Within r2SCAN+rVV10, the (100) surface of Cl₅K₂ORe (Pnma, no. 62) (a half layer of O₂Cl₂ termination above Re, 2 Cl, 2 K, Cl, 2 Cl, Cl, 2 K, 2 Cl, Re and O₂Cl₂, from the bulk band edges) is found to have a surface ionisation energy of 5.64 eV. The (213̄1) surface of Mn₂O₄Si (R3̄, no. 148) was studied in r2SCAN, where its surface ionisation energy equals 5.01 eV. The (001) surface of EuH₂ (Pnma, no. 62) (10.4-Å-thick slab) was studied in HSE06, where its surface ionisation energy equals 2.65 eV. The (010) surface of In₂MnO₈Te (Cmmm, no. 65) (10.4-Å-thick slab) was studied in r2SCAN+rVV10, where its surface ionisation energy equals 7.43 eV. Within r2SCAN+U, the (110) surface of F₆MoNaRb₂ (Fm3̄m, no. 225) (2 F termination above Rb₂NaMoF₂, from the bulk band edges) is found to have a surface ionisation energy of 5.86 eV. The (001) surface of C₂H₃ClCuN (Pnma, no. 62) (CuH termination above N, from the bulk band edges) was studied in r2SCAN+rVV10, where its surface ionisation energy equals 4.99 eV. Within PBEsol, the (100) surface of AlGaIn₂Te₄ (I4̄2m, no. 121) (8.3-Å-thick slab) is found to have a surface ionisation energy of 5.05 eV. Within HSE06, the (100) surface of Na5WO4N (Cmc21) (ending in 2 Na over 2 O, from the bulk band edges) is found to have a surface ionisation energy of 4.22 eV.